formula & symmetry & system & measured & theory & remark & result \\
\hline
Ba2GaSn & P21/m & - & - & r2SCAN meta-GGA & - & largest spin moment within a sphere 0.15 μB \\
scandium niobate (ScNbO$_{4}$) & Pnc2 & - & - & HISS & - & volume 11 Å³ per atom \\
Sr2UNpN6 & C2/m & - & - & r2SCAN meta-GGA & - & electrons per atom (filled shells, Np 5f) 3.8; band centre from the Fermi level (filled shells, Np 5f) -1.68 eV; electrons per atom (filled shells, N 2p) 3.8; band centre from the Fermi level (filled shells, N 2p) -2.08 eV \\
Co$_{3}$Cr$_{4}$Y$_{2}$C$_{3}$ & C2/c & - & - & r2SCAN meta-GGA & - & electrons per atom (filled shells, Y 4d) 2.2; band centre from the Fermi level (filled shells, Y 4d) -2.83 eV; electrons per atom (filled shells, Cr 3d) 5.0; band centre from the Fermi level (filled shells, Cr 3d) -2.31 eV; electrons per atom (filled shells, Co 3d) 7.7; band centre from the Fermi level (filled shells, Co 3d) -2.49 eV \\
BiNa$_{2}$Cs & Pmmn & - & - & r2SCAN+rVV10 & - & field gradient Vzz (Cs) 3.55 ×10²¹ V/m²; field gradient's asymmetry (Cs) 0.65; quadrupole coupling size (Cs) 0.294 MHz; highest NQR line (Cs) 0.060 MHz; field gradient Vzz (Na) 1.78 ×10²¹ V/m²; field gradient's asymmetry (Na) 0.15 \\
GaNaOSe & Pmc2$_{1}$ & - & - & r2SCAN meta-GGA & - & electron mass (along a) 0.19 m_e; electron mass (along b) 0.32 m_e; electron mass (along c) 0.34 m_e \\
chromium(III) sulfide (Cr$_{2}$S$_{3}$) & R$\bar{3}$c & - & Cr2S3 (phase not stated): formation enthalpy -110 kcal/mol (298 K) & r2SCAN meta-GGA & - & formation energy -1.0 eV per atom \\
NiV & P4/nmm & - & - & GGA-PBEsol & - & volume 12 Å³ per atom \\
W$_{3}$Sc$_{2}$Ba$_{6}$O$_{18}$ & R$\bar{3}$m & - & - & HSE06 hybrid DFT & - & calculated band gap 4.1 eV \\
TlRbS & R3m & - & - & r2SCAN meta-GGA & - & lattice constant a 4.343 Å; lattice constant c 18.94 Å; density 5.186 g/cm³; mean distance to the nearest neighbour 2.987 Å \\
Fe$_{2}$Ge$_{3}$O$_{8}$ & C2/m & - & - & r2SCAN+U & - & volume 11 Å³ per atom \\
Zn$_{5}$SSe$_{3}$Te & R3m & - & - & r2SCAN meta-GGA & - & density 6.262 g/cm³; mean distance to the nearest neighbour 2.628 Å; lattice constant a 3.761 Å; lattice constant c 46.99 Å; mean distance from the Zn site to its 6 nearest neighbours 2.681 Å \\
SrCr2C2 & I4/mmm & -1% biaxial strain in the (001) plane & - & GGA-PBEsol & - & lowest optical phonon at the zone centre (negative if imaginary) 90.02 cm⁻¹ \\
MnCaOS & Cmc2$_{1}$ & - & - & HSE06 hybrid DFT & - & calculated least direct gap 3.80 eV \\
Hg$_{2}$PbF$_{6}$ & P321 & - & - & HSE06 hybrid DFT & - & calculated band gap 2.9 eV \\
Ti2ZnGa3 & Cmmm & -1.5% uniaxial strain along [100] & - & HISS & - & calculated band gap 0.0 eV \\
SnCu$_{4}$P$_{10}$ & R3m & negative charge carriers (e⁻) & - & r2SCAN with spin–orbit coupling & The undoped crystal's own electrons and holes change the coefficient by 10 μV/K or more up to 10¹⁹ per cm³ at 900 K, and the second set's often at heavier doping and lower temperature too. Those values hang on the gap, and on giving electrons and holes the same relaxation time. r2SCAN usually makes a gap too narrow. HSE06 gives these bands a gap of 1.04 eV & highest power factor over relaxation time (300 K) 11 ×10¹⁰ W/(m K² s); highest power factor over relaxation time (600 K) 36 ×10¹⁰ W/(m K² s); highest power factor over relaxation time (900 K) 62 ×10¹⁰ W/(m K² s) \\
Cu$_{2}$MgCaAs$_{2}$ & P$\bar{3}$m1 & - & - & r2SCAN meta-GGA & - & density 5.222 g/cm³; mean distance to the nearest neighbour 2.573 Å; lattice constant a 4.118 Å; lattice constant c 7.389 Å; mean distance from the As site to its 3 nearest neighbours 2.395 Å \\
MnK$_{2}$Cl$_{4}$F$_{2}$ & C2/m & - & - & r2SCAN+U & - & field gradient Vzz (F) 13.1 ×10²¹ V/m²; field gradient's asymmetry (F) 0.02 \\
InSiTe$_{3}$ & P$\bar{3}$1m & - & - & rev-vdW-DF2 & - & density 5.60 g/cm³; energy above competing phases -43 meV/atom \\
GaPtMgSc & F$\bar{4}$3m & - & - & r2SCAN meta-GGA & - & shear modulus 38.2 GPa; Young's modulus 102 GPa; Poisson ratio 0.34; density 8.06 g/cm³; hydrostatic bulk modulus 106 GPa; universal anisotropy index 3.1 \\
Pnma SrTa2O6(100) on Fm-3m MgSe(100) & - & - & - & r2SCAN+rVV10 & - & work of separation 0.79 J/m²; shortest distance across 2.04 Å; interface dipole -1.17 eV \\
Ba4CdTe5 & I4/mmm & on the lattice of Ba4SrTe5 & - & rSCAN & - & calculated band gap 0.9 eV \\
PbNi$_{6}$Y$_{12}$ & Im$\bar{3}$ & (211) surface, Y termination above half a plane of Y and Ni & - & r2SCAN meta-GGA & - & outer atoms move out from slab middle (Y) -0.16 Å \\
RaYbF5 & C2/c & - & - & r2SCAN meta-GGA & - & volume 15 Å³ per atom \\
Co28Al & I-43m & - & - & r2SCAN with spin–orbit coupling & - & spin magnetisation 1.83 T \\
Y3MnB7 & Cmcm & - & - & r2SCAN meta-GGA & - & formation energy -0.6 eV per atom \\
NaP$_{2}$TeO$_{8}$ & C2/m & - & - & r2SCAN meta-GGA & - & states at Fermi level with spin-orbit coupling 0.16 per eV per atom \\
amorphous In60Zn27Ga13 oxide & - & - & - & r2SCAN+rVV10 & a learned potential made the glass & Cahill-Pohl minimum thermal conductivity at 300 K 0.90 W/(m K); Cahill-Pohl minimum thermal conductivity at high temperature 1.0 W/(m K); longitudinal speed of sound 5.01 km/s; transverse speed of sound 2.50 km/s \\
Zn in contact with Cd$_{2}$SeTe(001) & - & - & - & r2SCAN with HSE06 band edges & this method failed a lab check: a barrier's change between two contacts on one III–V crystal; this method failed a lab check: a barrier's change between two nitrides or other such compounds on Si or Ge & electron barrier -0.0298 eV; hole barrier 1.13 eV \\
Nb2RuAg3 & P63/mmc & - & - & HISS & - & calculated band gap 0.0 eV \\
AgYBr$_{4}$ & Cmmm & (100) surface & - & r2SCAN meta-GGA & - & surface ionization energy 6.3 eV \\